Computed values

DFT-r2SCAN run on Mg3Pt12Al (P4/mmm) finished: width of hyperbolic range = 0.00 eV, mean interband ε2 from 800 to 2500 nm = 36
DFT-r2SCAN run on Fe3Sn (Pmmn) finished: width of hyperbolic range = 0.00 eV, mean interband ε2 from 800 to 2500 nm = 33
DFT-r2SCAN run on Y2Au6Ga (P-3m1) finished: width of hyperbolic range = 0.00 eV, mean interband ε2 from 800 to 2500 nm = 54
DFT-r2SCAN run on Ba2Pd2Ga3 (C2/m) finished: width of hyperbolic range = 0.00 eV, mean interband ε2 from 800 to 2500 nm = 30
DFT-r2SCAN run on W2CoRh (I4/mmm) finished: width of hyperbolic range = 0.00 eV, mean interband ε2 from 800 to 2500 nm = 49
DFT-r2SCAN run on Ba2Ir2InSn3 (Cm) finished: width of hyperbolic range = 0.00 eV, mean interband ε2 from 800 to 2500 nm = 23
DFT-r2SCAN run on CoRhTe6 (R-3) finished: width of hyperbolic range = 0.00 eV, mean interband ε2 from 800 to 2500 nm = 42
DFT-r2SCAN run on PdPt2Ge4 (C2/m) finished: width of hyperbolic range = 0.00 eV, mean interband ε2 from 800 to 2500 nm = 38
DFT-r2SCAN run on LaAu3Zn2 (Cmcm) finished: width of hyperbolic range = 0.00 eV, mean interband ε2 from 800 to 2500 nm = 48
r2SCAN+rVV10 run on ZrTa2Se6 (C2/m) finished: width of hyperbolic range = 0.33 eV, mean interband ε2 from 800 to 2500 nm = 9.1
DFT-r2SCAN run on MgNi4Zn5 (P4/mmm) finished: width of hyperbolic range = 0.00 eV, mean interband ε2 from 800 to 2500 nm = 38
DFT-r2SCAN run on Ca3Ga3Al2 (Cmcm) finished: width of hyperbolic range = 0.00 eV, mean interband ε2 from 800 to 2500 nm = 27